Formula & Space group & Theory & Result \\
\hline
AgCl₃Na₂ & Immm & PET-MAD-S 1.6 (machine-learned potential) & conventional cell volume 263.4 Å³; number of formula units Z 2 \\
CdSb₂ & P3̄m1 & PBEsol+D3 & cell volume V 78.33 Å³; number of atoms in the cell 3 \\
Fe₂SiTi & Pnma & r2SCAN & conventional cell volume (Z = 4) 211.0 Å³ \\
C₂NTaTi₂ & P3m1 & r2SCAN & unit cell volume 61.99 Å³; number of formula units Z 1 \\